First-principles data

tetragonal C1 Hf2 Ni2 Rh4 [I4/mmm, #139]; r2SCAN; E_above_hull 0.0 meV per atom; E_coh 6.38 eV per atom; density of states at the Fermi level 0.02 per eV per atom; γ_bare 0.54 mJ/(mol K²); ρ 12.39 g/cm³; formation energy per atom including spin-orbit coupling -0.668 eV per atom
tetragonal Ba1 In3 La2 [P4/mmm, #123]; r2SCAN; E_above_hull 38 meV per atom; E_coh 3.44 eV per atom; density of states at the Fermi level 0.69 per eV per atom; γ_bare 9.84 mJ/(mol K²); ρ 6.29 g/cm³
rhombohedral K4 Np3 S8 U1 [R-3m, #166]; r2SCAN+rVV10; E_above_hull 0.0 meV per atom; E_coh 4.97 eV per atom; density of states at the Fermi level 0.05 per eV per atom; γ_bare 1.9 mJ/(mol K²); ρ 5.24 g/cm³; formation energy per atom including spin-orbit coupling -1.835 eV per atom
tetragonal In1 Rh2 Zn1 [P4/mmm, #123]; r2SCAN; E_above_hull 0.0 meV per atom; E_coh 4.19 eV per atom; density of states at the Fermi level 0.32 per eV per atom; γ_bare 3.04 mJ/(mol K²); ρ 10.8 g/cm³
tetragonal ordered PbS0.75Se0.25 [P4/mmm, #123]; PBEsol; lowest zone-center optical phonon frequency (negative if imaginary) 30.16 1/cm; average linear thermal expansion coefficient at 300 K 20.41 ppm/K; α⊥c(300 K) 17.38 ppm/K; linear expansion coefficient α∥c at 300 K 26.47 ppm/K; Grüneisen parameter at 300 K 2.346; Cp(300 K) 50.62 J/(mol K)
Ti5GaAl4 [P4/mmm]; r2SCAN; E_above_hull 6 meV per atom; E_coh 4.52 eV per atom; density of states at the Fermi level 0.75 per eV per atom; γ_bare 17.7 mJ/(mol K²); ρ 4.34 g/cm³
Mg4Ir7As6 [Im-3m]; r2SCAN; isochoric heat capacity CV at T = 50 K 124 J/(mol K); isochoric heat capacity CV at T = 100 K 267 J/(mol K); isochoric heat capacity CV at T = 200 K 371 J/(mol K); isochoric heat capacity CV at T = 298 K 398 J/(mol K); isochoric heat capacity CV at T = 600 K 418 J/(mol K); isochoric heat capacity CV at T = 1000 K 422 J/(mol K)
cubic Ag1 Ga1 In1 [F-43m, #216]; r2SCAN; E_above_hull 68 meV per atom; E_coh 2.67 eV per atom; density of states at the Fermi level 0.33 per eV per atom; γ_bare 2.34 mJ/(mol K²); ρ 7.40 g/cm³
MgCu4Sn-type GdMgNi4; r2SCAN+DMFT at 600 K with a fixed double counting; proportion of states on the magnetic ions at the poorer edge of the DMFT band gap, defined as 0 if the gap is absent or set by a broad band 0.00 %; electronic heat capacity coefficient by DMFT 12.48 mJ/(mol K²)
trigonal Mn1 O6 Pt1 Te1 [P-31c, #163]; r2SCAN+U; vib. entropy (50 K) 9.9 J/(mol K); vib. entropy (100 K) 36.9 J/(mol K); vib. entropy (200 K) 100.8 J/(mol K); vib. entropy (298 K) 158.4 J/(mol K); vib. entropy (600 K) 289.8 J/(mol K); vib. entropy (1000 K) 398.7 J/(mol K)
tetragonal Al8 Lu1 Mn4 [I4/mmm, #139]; r2SCAN; E_above_hull 0.0 meV per atom; E_coh 3.90 eV per atom; density of states at the Fermi level 0.27 per eV per atom; γ_bare 8.5 mJ/(mol K²); ρ 5.13 g/cm³
orthorhombic Ag5 Al1 Ga1 [Cmcm, #63]; r2SCAN; E_above_hull 57 meV per atom; E_coh 2.96 eV per atom; density of states at the Fermi level 0.24 per eV per atom; γ_bare 3.92 mJ/(mol K²); ρ 8.71 g/cm³
T2 phase W5SiB2; r2SCAN; E_above_hull 0.0 meV per atom; E_coh 7.38 eV per atom; density of states at the Fermi level 0.48 per eV per atom; γ_bare 8.96 mJ/(mol K²); ρ 15.96 g/cm³; formation energy per atom including spin-orbit coupling -0.254 eV per atom
tetragonal Al2 Cr1 N1 Sc1 [P4/mmm, #123]; PBEsol+DMFT; γ 20.830 mJ/(mol K²)
hexagonal As1 C2 Cr4 Ge1(11-20) slab [P-6m2, #187], 4.4 Å film; PBEsol+DMFT; γ 46.560 mJ/(mol K²)
monoclinic Ag2 La2 Zn3 [C2/m, #12]; r2SCAN; E_above_hull 38 meV per atom; E_coh 2.88 eV per atom; density of states at the Fermi level 0.58 per eV per atom; γ_bare 9.52 mJ/(mol K²); ρ 7.48 g/cm³
rhombohedral Gd1 Mg2 Ni9 [R-3m, #166]; r2SCAN; E_above_hull 0.0 meV per atom; E_coh 4.33 eV per atom; density of states at the Fermi level 0.67 per eV per atom; γ_bare 19.1 mJ/(mol K²); ρ 7.78 g/cm³
hexagonal Ge3 Ta3 V2 [P6_3/mcm, #193]; r2SCAN; E_above_hull 5 meV per atom; E_coh 6.04 eV per atom; density of states at the Fermi level 0.62 per eV per atom; γ_bare 11.68 mJ/(mol K²); ρ 11.71 g/cm³; formation energy per atom including spin-orbit coupling -0.442 eV per atom
orthorhombic Co3 Ni1 V2 [Cmmm, #65]; r2SCAN; E_above_hull 89 meV per atom; E_coh 4.74 eV per atom; density of states at the Fermi level 0.79 per eV per atom; γ_bare 11.16 mJ/(mol K²); ρ 8.40 g/cm³
PtNi3Al6 [P3m1]; PBEsol+DMFT; γ 6.22 mJ/(mol K²)
monoclinic Pd1 Se6 Zr2 [C2/m, #12]; r2SCAN+rVV10; E_above_hull 125 meV per atom; E_coh 4.66 eV per atom; density of states at the Fermi level 0.37 per eV per atom; γ_bare 7.92 mJ/(mol K²); ρ 5.92 g/cm³
orthorhombic Al2 Mg1 Ni1 [Cmcm, #63]; PBEsol; lowest zone-center optical phonon frequency (negative if imaginary) 137.4 1/cm; average linear thermal expansion coefficient at 300 K 12.83 ppm/K; Grüneisen parameter at 300 K 1.472; Cp(300 K) 92.36 J/(mol K); S(298.15 K) 102.28 J/(mol K)
rutile VO2 [P42/mnm]; PBEsol+DMFT; γ 21.960 mJ/(mol K²)
melt-quenched amorphous Ta10.1Nb9.2Ti7.7Ga3.7O69.3; r2SCAN+rVV10 (remark: a learned potential made the glass); S_vib at T = 300 K 2.32 k_B per atom; zero-point energy 72.7 meV per atom
Sc5Te6 [P-3m1]; r2SCAN+rVV10; E_above_hull 0.0 meV per atom; E_coh 4.72 eV per atom; density of states at the Fermi level 0.51 per eV per atom; γ_bare 13.3 mJ/(mol K²); ρ 5.49 g/cm³; formation energy per atom including spin-orbit coupling -1.434 eV per atom
tetragonal Fe1 Hf1 Rh4 Zn2 [P4/mmm, #123]; r2SCAN; E_above_hull 0.0 meV per atom; E_coh 5.12 eV per atom; density of states at the Fermi level 0.17 per eV per atom; γ_bare 3.12 mJ/(mol K²); ρ 11.38 g/cm³; formation energy per atom including spin-orbit coupling -0.656 eV per atom
hexagonal Al3 Hf2 Mn1 Ti1 [P6mm, #183], -1% uniaxial strain along [11-20]; PBEsol+DMFT; γ 35.161 mJ/(mol K²)
BaPdCuAl5 [Imm2]; r2SCAN; E_above_hull 0.0 meV per atom; E_coh 3.97 eV per atom; density of states at the Fermi level 0.29 per eV per atom; γ_bare 5.36 mJ/(mol K²); ρ 4.76 g/cm³
RhCoCuAl3 [Amm2], (010) surface, 8.3 Å film; PBEsol+DMFT; γ 8.304 mJ/(mol K²)
tetragonal Ru1 Zn4(110) slab [I4/m, #87], 4.4 Å film; PBEsol+DMFT; γ 8.930 mJ/(mol K²)
tetragonal Al1 Mo1 N2 [I4_1/amd, #141]; PBEsol+DMFT; γ 4.028 mJ/(mol K²)
YMoC2 [P63/mmc], on the lattice of ScMoC2; PBEsol+DMFT; γ 3.664 mJ/(mol K²)